* orthorhombic Mo2O4(P2O7) (No. 62), O monovacancy (V_O), site 4c at 0.05 0.25 0.08: r2SCAN with HSE06 band edges (remark: further charges may be stable) (+/2+) double donor level above the valence band 1.93 eV, (+/2+) double donor level below the conduction band 2.29 eV, (0/+) donor level above the valence band 3.31 eV, (0/+) donor level below the conduction band 0.91 eV
* HfTi3O8 (P-1), N on O's site, site 2i at 0.04 0.04 0.38: hybrid DFT (HSE06) (remark: further charges may be stable) (-/3+) transition level above the valence band 1.78 eV, (-/3+) transition level below the conduction band 2.28 eV
* BaB2Se4 (Cccm), interstitial Ba: r2SCAN+rVV10 with HSE06 band edges (remark: further charges may be stable) (+/2+) double donor level above the valence band 1.60 eV, (+/2+) double donor level below the conduction band 0.94 eV
* delafossite CuAlO2 (R-3m), Cu vacancy: r2SCAN with HSE06 band edges (-/0) acceptor level above the valence band 0.14 eV, (-/0) acceptor level below the conduction band 3.34 eV
* non-crystalline LaSiO (atomic ratio La:Si:O = 18.2:18.2:63.6), Cu atom occupying a Si site (Cu_Si), mean over sites: DFT (r2SCAN) (remark: the same calculation in HSE06 failed its lab check; a learned potential made the glass) (2-/-) double acceptor level above the valence band 1.55 eV, (3-/2-) triple acceptor level above the valence band 2.98 eV
* non-crystalline InGaZnO (atomic ratio In:Ga:Zn:O = 14.3:14.3:14.3:57.1), Ta atom occupying an In site (Ta_In), mean over sites: DFT (r2SCAN) (remark: the same calculation in HSE06 failed its lab check; a learned potential made the glass; only 1 of 6 sites gave a value) (+/2+) double donor level above the valence band 1.93 eV, (0/+) donor level above the valence band 1.82 eV
* quartz (SiO2) (No. 154), O self-interstitial (O_i): hybrid DFT (HSE06) (0/+) donor level above the valence band 1.04 eV, (0/+) donor level below the conduction band 6.77 eV, (-/0) acceptor level above the valence band 4.11 eV, (-/0) acceptor level below the conduction band 3.70 eV, (2-/-) double acceptor level above the valence band 4.86 eV, (2-/-) double acceptor level below the conduction band 2.95 eV
* orthorhombic BaGeO3, O monovacancy (V_O), site 4a at 0.24 0.1 0.59: DD-RSH-CAM (remark: further charges may be stable) (0/2+) transition level above the valence band 4.19 eV, (0/2+) transition level below the conduction band 3.44 eV
* orthorhombic Sc2SeS2 (No. 71), Fe atom occupying a Sc lattice site (Fe_Sc): r2SCAN with HSE06 band edges (0/+) donor level above the valence band 0.12 eV, (0/+) donor level below the conduction band 2.00 eV, (-/0) acceptor level above the valence band 1.14 eV, (-/0) acceptor level below the conduction band 0.99 eV
* tetragonal Mg2SnSiAs4 (No. 82), Sb atom occupying a Sn lattice site (Sb_Sn): hybrid DFT (HSE06) (0/+) donor level above the valence band 1.46 eV, (0/+) donor level below the conduction band 0.43 eV, (-/0) acceptor level above the valence band 1.80 eV, (-/0) acceptor level below the conduction band 0.09 eV
* tetragonal Hf3Ni4Bi4 (No. 121), C atom occupying a Bi lattice site (C_Bi), site 4e at 0 0 0.27: r2SCAN with HSE06 band edges (0/+) donor level above the valence band 0.29 eV, (0/+) donor level below the conduction band 0.27 eV
* clinopyroxene MgGeO3, Ge self-interstitial (Ge_i): r2SCAN with HSE06 band edges (remark: further charges may be stable) (2+/4+) transition level above the valence band 1.74 eV, (2+/4+) transition level below the conduction band 2.85 eV, (0/2+) transition level above the valence band 3.07 eV, (0/2+) transition level below the conduction band 1.52 eV
* HfZrO4 (Pc), W on Hf's site next to Y on Hf's site, an ordered alloy: DFT (r2SCAN) (remark: some electrons of W_Hf–Y_Hf(-4) may be the host's own; some electrons of W_Hf–Y_Hf(-5) may be the host's own; W_Hf–Y_Hf(-5) may not be converged) (5-/4-) transition level above the valence band 4.60 eV
* trigonal Mg2Al2S5 (No. 164), Si atom occupying an Al lattice site (Si_Al): r2SCAN+rVV10 with HSE06 band edges (-/+) transition level above the valence band 1.81 eV, (-/+) transition level below the conduction band 1.12 eV
* zinc-blende GaP, C atom occupying a P lattice site (C_P): r2SCAN with HSE06 band edges (-/0) acceptor level above the valence band 0.06 eV, (-/0) acceptor level below the conduction band 2.21 eV [measured: GaP (F-43m): defect level above the valence band = 54 meV, or 0.054 eV (for C, acceptor, P site); GaP (zincblende, F-43m): defect level above the valence band = 0.0543 eV (for C, shallow acceptor, P site)]
* wurtzite AlN (P63mc), Ca on Al's site next to Sc on Al's site: hybrid DFT (HSE06) (0/+) donor level above the valence band 0.47 eV, (0/+) donor level below the conduction band 5.13 eV, (-/0) acceptor level above the valence band 1.01 eV, (-/0) acceptor level below the conduction band 4.59 eV
* baddeleyite-type HfO2, In–Ti defect pair (In_Hf–Ti_Hf): hybrid DFT (HSE06) (remark: the host may rearrange around In_Hf–Ti_Hf(+1)) (0/+) donor level above the valence band 0.41 eV, (0/+) donor level below the conduction band 5.28 eV
* tetragonal AgZn2AlS4 (No. 121), Mg atom occupying an Al lattice site (Mg_Al): r2SCAN with HSE06 band edges (-/0) acceptor level above the valence band 0.45 eV, (-/0) acceptor level below the conduction band 2.64 eV
* cubic ZrRhSb (No. 216), N atom occupying a Sb lattice site (N_Sb): r2SCAN with HSE06 band edges (-/0) acceptor level above the valence band 0.57 eV, (-/0) acceptor level below the conduction band 0.97 eV, (2-/-) double acceptor level above the valence band 0.79 eV, (2-/-) double acceptor level below the conduction band 0.75 eV, (3-/2-) triple acceptor level above the valence band 1.04 eV, (3-/2-) triple acceptor level below the conduction band 0.49 eV
* cubic Ge(SeO3)2 (No. 205), As atom occupying a Ge lattice site (As_Ge): hybrid DFT (HSE06) (-/+) transition level above the valence band 3.67 eV, (-/+) transition level below the conduction band 1.42 eV
* tungstenite (WS2) (No. 194), S antisite on the W site (S_W): hybrid DFT (HSE06) (-/0) acceptor level above the valence band 0.95 eV, (-/0) acceptor level below the conduction band 0.71 eV
* beta-Si3N4 (P63/m), Ge on Si's site next to Ge on Si's site: PBE0 (remark: Ge_Si–Ge_Si(-4) has rearranged away from the named sites; Ge_Si–Ge_Si(-4) may not be converged; some electrons of Ge_Si–Ge_Si(-4) may be the host's own) (4-/2-) transition level above the valence band 5.93 eV
* orthorhombic Pb(OH)I (No. 62), N atom occupying an O lattice site (N_O): r2SCAN with HSE06 band edges (+/2+) double donor level above the valence band 0.68 eV, (+/2+) double donor level below the conduction band 3.00 eV, (0/+) donor level above the valence band 0.74 eV, (0/+) donor level below the conduction band 2.94 eV, (-/0) acceptor level above the valence band 0.89 eV, (-/0) acceptor level below the conduction band 2.79 eV
* cubic SnTe3O8 (No. 206), Sn antisite on the Te site (Sn_Te): DD-RSH-CAM (remark: further charges may be stable) (-/0) acceptor level above the valence band 3.19 eV, (-/0) acceptor level below the conduction band 2.62 eV, (2-/-) double acceptor level above the valence band 3.60 eV, (2-/-) double acceptor level below the conduction band 2.21 eV
* K2AgSbS4 (Pnn2), substitutional samarium on the silver site, 2a site at (0, 0, 0.51): r2SCAN+rVV10 with HSE06 band edges (remark: further charges may be stable; 4f levels left out) (+/2+) double donor level above the valence band 0.80 eV, (+/2+) double donor level below the conduction band 1.40 eV, (0/+) donor level above the valence band 0.86 eV, (0/+) donor level below the conduction band 1.34 eV
* Ga4Sb3As (P-43m), Si on Ga's site: r2SCAN+rVV10 with HSE06 band edges (remark: further charges may be stable) (0/+) donor level above the valence band 0.46 eV, (0/+) donor level below the conduction band 0.01 eV
* berlinite (AlPO4) (P3121), interstitial H: r2SCAN with HSE06 band edges (-/+) transition level above the valence band 4.88 eV, (-/+) transition level below the conduction band 2.83 eV
* pyrochlore Sc2Si2O7 (Fd-3m), Si on Sc's site: r2SCAN with HSE06 band edges (0/+) donor level above the valence band 4.30 eV, (0/+) donor level below the conduction band 1.37 eV, (-/0) acceptor level above the valence band 5.40 eV, (-/0) acceptor level below the conduction band 0.28 eV
* Sr2ZrO4 (Pbam), Zr on Sr's site: r2SCAN with HSE06 band edges (remark: further charges may be stable) (+/2+) double donor level above the valence band 4.39 eV, (+/2+) double donor level below the conduction band 0.72 eV
* tetragonal Sc2TeO6 (No. 136), C atom occupying an O lattice site (C_O), site 4f at 0.29 0.29 0: r2SCAN with HSE06 band edges (remark: further charges may be stable) (2+/4+) transition level above the valence band 2.02 eV, (2+/4+) transition level below the conduction band 2.33 eV, (+/2+) double donor level above the valence band 2.44 eV, (+/2+) double donor level below the conduction band 1.91 eV, (2-/+) transition level above the valence band 2.94 eV, (2-/+) transition level below the conduction band 1.40 eV
* triclinic Mg2B2O5, Cl atom occupying an O lattice site (Cl_O), site 2i at 0.27 0.72 0.51: r2SCAN with HSE06 band edges (-/+) transition level above the valence band 4.69 eV, (-/+) transition level below the conduction band 2.48 eV
* hexagonal YZn3N3 (No. 194), Cr atom occupying a Zn lattice site (Cr_Zn), site 4f at 1/3 2/3 0.63: r2SCAN with HSE06 band edges (3+/4+) transition level above the valence band 0.15 eV, (3+/4+) transition level below the conduction band 1.69 eV, (2+/3+) triple donor level above the valence band 0.19 eV, (2+/3+) triple donor level below the conduction band 1.65 eV, (+/2+) double donor level above the valence band 0.95 eV, (+/2+) double donor level below the conduction band 0.90 eV